Computed values

r2SCAN run on amorphous Ni-W-B (20 at.% W and 17 at.% B, balance Ni) (remark: a learned potential made the glass) finished: density of states at the Fermi level = 0.74 per eV per atom, γ_band = 2.0 ×10⁻⁴ k_B/K per atom
r2SCAN run on amorphous Zr-Si (21 at.% Si, balance Zr) (remark: a learned potential made the glass) finished: density of states at the Fermi level = 0.93 per eV per atom, γ_band = 2.6 ×10⁻⁴ k_B/K per atom
r2SCAN run on MgRhSm4 in F-43m finished: density of states at the Fermi level = 0.70 per eV per atom, bare electronic specific heat coefficient γ = 9.90 mJ/(mol K²), calculated density = 7.14 g/cm^3
r2SCAN run on amorphous TiZr (remark: a learned potential made the glass) finished: density of states at the Fermi level = 1.2 per eV per atom, γ_band = 3.5 ×10⁻⁴ k_B/K per atom